Calculated properties

DFT-r2SCAN predicts that monoclinic TaPdAu4 [C2/m] has a unit cell volume (12 atoms) of 202.1 Å³.

r²SCAN+rVV10 gives CaZnSe2 [P-4m2] a unit cell volume (Z = 1) of 93.60 Å³.

r²SCAN+U gives orthorhombic NiMn2Cl6 [Pnnm] a cell volume V of 388.8 Å³, a number of atoms in the cell of 18 and a volume per atom of 21.60 Å³.

PET-OMat-S (machine-learned potential) predicts that rhombohedral CdAg4As2 [R-3m] has a unit cell volume (hexagonal axes, 21 atoms) of 406.5 Å³.

r²SCAN+U gives tetragonal CrIr2O6 [P4_2/mnm] a unit cell volume (Z = 2) of 186.3 Å³ and a volume per atom of 10.35 Å³.

MACE-MPA-0 (machine-learned potential) predicts that tetragonal LiTlSnAs2 [P-4m2] has a volume of the unit cell of 155.8 Å³, a number of formula units Z of 1 and a volume per atom of 31.16 Å³.

DFT-r2SCAN predicts that rhombohedral LaYAl2O6 [R32] has a unit-cell volume (hexagonal axes, 30 atoms) of 316.5 Å³.

DFT-r2SCAN gives NaTe [R3m] a unit-cell volume (hexagonal axes, 12 atoms) of 387.0 Å³.

DFT-PBEsol predicts that cubic MgAg2In [Fm-3m] has a volume of the unit cell of 292.9 Å³, a number of atoms in the cell of 16 and a volume per atom of 18.31 Å³.

DFT-PBEsol gives monoclinic Ni5Cu6 [C2/m] a conventional cell volume (Z = 2) of 238.4 Å³.

DFT-r2SCAN gives VCo2Ir [P4/mmm] a cell volume V of 48.12 Å³, a number of formula units Z of 1 and a volume per atom of 12.03 Å³.

DFT-HSE06 predicts that tetragonal Mo3Si4 [I4/mmm] has a volume of the unit cell (Z = 2) of 189.5 Å³ and a volume per atom of 13.54 Å³.

DFT-HSE06 gives CaZn6Ge2 [P4/mmm] a conventional cell volume of 158.3 Å³ and a number of atoms in the cell of 9.

optB86b-vdW predicts that KY(TeO3)2 [Pnma] has a volume of the unit cell (Z = 4) of 685.2 Å³ and a volume per atom of 17.13 Å³.

SG4 predicts that cubic AlN [Fm-3m] has a unit cell volume (8 atoms) of 65.82 Å³.

DFT-HSE06 gives monoclinic LaSc3Te6 [P2_1/m] a volume of the conventional unit cell (20 atoms) of 602.4 Å³.

DFT-r2SCAN predicts that orthorhombic Mg14CoGa [Amm2] has a unit cell volume (32 atoms) of 671.0 Å³.

DFT-HSE06 predicts that monoclinic Cd2Zn6SeS5Te2 [Cm] has a unit cell volume (32 atoms) of 762.4 Å³.

vdW-DF3-opt2 gives tetragonal BaCa2PBi [P4mm] a volume of the unit cell of 187.2 Å³ and a number of formula units Z of 1.

optB88-vdW predicts that 1T-CrSe2 has a cell volume (3 atoms) of 62.82 Å³.

PET-OMAD-S (machine-learned potential) gives scheelite SrWO4 [I41/a] a volume of the conventional unit cell (Z = 4) of 346.1 Å³.

AM05 gives cubic TiMo3 [Pm-3n] a unit-cell volume (8 atoms) of 123.5 Å³.

PET-MAD-S 1.6+D3(BJ) (machine-learned potential) predicts that cubic SrLa2O4 [Fd-3m] has a unit cell volume (56 atoms) of 1081 Å³.

DFT-r2SCAN gives Hf2GeO2 [P-1] a conventional cell volume (Z = 16) of 1220 Å³.

DFT-r2SCAN predicts that monoclinic ThO(CN2) [C2/m] has a volume of the conventional unit cell (20 atoms) of 262.6 Å³.

DFT-PBE gives rhombohedral ordered CoGe0.25Si0.75 [R3] a volume of the unit cell (hexagonal axes, 24 atoms) of 270.3 Å³.

DFT-r2SCAN gives tetragonal Ca2Ni3CuSb4 [P-4m2] a unit cell volume of 200.5 Å³ and a number of atoms in the cell of 10.

DFT-r2SCAN gives rhombohedral ScNiCu2 [R-3m] a volume of the conventional unit cell (hexagonal axes, 36 atoms) of 492.5 Å³ and a volume per atom of 13.68 Å³.

DFT-PBEsol predicts that orthorhombic RuPtNi3Al3 [Amm2] has a unit-cell volume of 198.3 Å³ and a number of atoms in the cell of 16.

DFT-r2SCAN predicts that triclinic CaCuMgVSe4 [P1] has a volume of the conventional unit cell of 1191 Å³, a number of atoms in the cell of 56 and a volume per atom of 21.27 Å³.

r²SCAN+rVV10 gives Fe3Ir3Ga2B [Fmm2] a unit-cell volume of 461.2 Å³ and a number of formula units Z of 4.

DFT-HSE06 gives tetragonal Sc3RuAg2 [P4/mmm] a volume of the unit cell of 113.3 Å³, a number of formula units Z of 1 and a volume per atom of 18.88 Å³.